DFT results

formula, experimental value, theory, remark, result
NbPd3(001)/NdZn(110) junction, -, r2SCAN+rVV10, -, work of separation (WoS) 3.13 J/m^2; shortest nearest-neighbor distance across the interface 2.52 Å; Φ(NbPd3) − Φ(NdZn) 1.29 eV
I4/mcm W2B(211) on P-4m2 InGaAs2(100) [zincblende (110)], -, r2SCAN+rVV10, this method failed a lab check: work of separation, work of separation (WoS) 2.21 J/m^2
Pa-3 CuS2(110) on R3m MoS2(0001), -, r2SCAN+rVV10, this method failed a lab check: work of separation, work of separation (WoS) 0.28 J/m^2
"HfS2(0001)/GaGeTe(0001) junction, fit 2", -, r2SCAN+rVV10, -, work of separation (WoS) 0.236 J/m^2; shortest nearest-neighbor distance across the interface 3.57 Å; interfacial dipole shift 0.581 eV
Pd(111) bonded to graphite-structured C(0001), "Pd on C (graphite): work of adhesion = 2.5 J/m² (1833 K, liquid metal, contact angle)", r2SCAN+rVV10, this method failed its lab check, interfacial cleavage energy 0.61 J/m^2; work of adhesion Wad (at most 2γ_metal) 0.61 J/m^2; contact angle θ 133 degrees
TiAl3(101)/MnTe(0001) junction, -, r2SCAN+rVV10, this method failed a lab check: work of separation, work of separation (WoS) 1.61 J/m^2
Ti3AlN(110)/TlBiS2(10-14) junction, -, r2SCAN+rVV10, this method failed a lab check: work of separation, work of separation (WoS) 3.28 J/m^2
Pt(111)/cubic HfO2(111) junction, -, r2SCAN+rVV10, this method failed a lab check: work of separation, work of separation (WoS) 1.25 J/m^2
YB2(10-11)/TaS2(0001) junction, -, r2SCAN+rVV10, -, work of separation (WoS) 1.90 J/m^2; shortest nearest-neighbor distance across the interface 2.01 Å; Φ(YB2) − Φ(TaS2) -2.81 eV
Mo(100)/CrSb(10-10) junction, -, r2SCAN+rVV10, -, work of separation (WoS) 3.20 J/m^2; shortest nearest-neighbor distance across the interface 2.63 Å; Φ(Mo) − Φ(CrSb) -1.07 eV
R-3m CaCN2(01-12) on R-3m Bi2Se3(0001), -, r2SCAN+rVV10, -, work of separation (WoS) 0.33 J/m^2; shortest nearest-neighbor distance across the interface 3.16 Å; interfacial dipole shift -0.03 eV
"CaF2(110)/orthorhombic CaSnO3(010) junction, fit 2", -, r2SCAN+rVV10, -, work of separation (WoS) 1.15 J/m^2; shortest nearest-neighbor distance across the interface 2.08 Å; interfacial dipole shift -1.26 eV
"Mo3Ga(100)/Ba2OTe(001) junction, fit 2", -, r2SCAN+rVV10, this method failed a lab check: work of separation, work of separation (WoS) 0.959 J/m^2
Si2CN4(100)/PbO(100) junction, -, r2SCAN+rVV10, -, work of separation (WoS) 0.27 J/m^2; shortest nearest-neighbor distance across the interface 2.98 Å; interfacial dipole shift 0.65 eV
YAg(111)/MoSe2(0001) junction, -, r2SCAN+rVV10, this method failed a lab check: work of separation, work of separation (WoS) 1.11 J/m^2
BL NbSe2 (SG #160), -, r2SCAN+rVV10, this method failed a lab check: work of separation, reversible work of separation per unit interface area 0.363 J/m^2